First-principles data

| Compound | Symmetry | Case | Theory | Remark | Result |
|---|---|---|---|---|---|
| V3AsN | Cmcm, no. 63 | - | r2SCAN | - | n(N 2p) per atom summed over filled states 4.1; barycentre of the filled part of the N 2p band referenced to the Fermi energy -6.16 eV |
| MnFe2InC | C2/m, no. 12 | - | r2SCAN | metallic, and in good metals electrons carry most of the heat | ratio of bulk modulus to shear modulus 1.68; longitudinal speed of sound 5.67 km s⁻¹; speed of sound (transverse waves) 3.27 km s⁻¹; mean acoustic wave velocity 3.63 km s⁻¹; Debye temperature θD 463 K; amorphous limit of the lattice thermal conductivity 1.3 W/mK |
| C4H16Cl2N2O10 | P21/c, no. 14 | - | r²SCAN+rVV10 | - | electron effective mass at 6° from the a axis 0.67 m₀; effective electron mass in the b direction 0.83 m₀; me* at 6° from the ab-plane normal 1.2 m₀ |
| aluminum tetraoxycarbide | Cmc21, no. 36 | C self-interstitial, optimal growth conditions for forming the defect | r²SCAN with HSE06 band edges | - | formation energy (charge +2, Fermi level at VBM) -0.47 eV; formation energy (charge +1, Fermi level at VBM) 1.46 eV; formation energy (charge 0, Fermi level at VBM) 4.34 eV; formation energy (charge -1, Fermi level at VBM) 8.80 eV; formation energy (charge -2, Fermi level at VBM) 13.68 eV |
| BiCuMgS3(10-1) slab | P21/m, no. 11 | Bi-terminated, with S beneath | r2SCAN | - | theoretical surface gap 0.00 eV |
| Zn8Sb | I4/mmm | - | r2SCAN | - | ΔHf 0.12 eV atom⁻¹ |
| yttrium orthovanadate | I41/amd, no. 141 | neutral vanadium monovacancy, V-rich limit | r2SCAN | - | E_f 13.72 eV |
| Pt2CuGe | Fmmm | - | r2SCAN | - | unscreened Drude plasma energy 4.91 eV; lowest unscreened intraband plasma energy over electric-field directions 4.37 eV; lowest plasmon energy 17.20 eV; solar-weighted absorptance of an optically thick sample 42 %; T_vis of a 10 nm film 22 %; hyperbolic spectral bandwidth Δ(ħω) 0.00 eV |
| full-Heusler Fe2TiSi | - | temperature: 300, mass of: Si, mass: 18.0 | Boltzmann equation in r²SCAN, with Si's mass set to 18 | - | average lattice thermal conductivity at 300 K (BTE, r2SCAN) with the atomic mass of one element changed 58.16 W/mK; largest principal value of the r2SCAN BTE lattice thermal conductivity tensor at 300 K with the mass of one element artificially altered 58.16 W/mK; lowest directional κL at 300 K (r2SCAN, phonon BTE, mass of one element altered) 58.16 W/mK; κL,max/κL,min at 300 K (r²SCAN, BTE, mass of one element modified) 1.00; κ_lat (avg., isotopically pure, 300 K, r2SCAN-BTE, mass of one element modified) 64.76 W/mK; r²SCAN BTE mode-averaged phonon linewidth normalized by frequency at 300 K with mass substitution on one element 0.25 % |
| Sc2Sn | Pnma, no. 62 | - | r2SCAN | the magnetic order is undecided | net spin moment 0.04 Bohr magnetons per atom |
| VFeNiPt | P4/mmm, no. 123 | superlattice with 2/2 periodicity | PBEsol | doubtful | average volume per atom 12.3 Å³/atom |
| CuTaO3 | R-3c | - | r²SCAN+U | - | shear elastic modulus 86 GPa |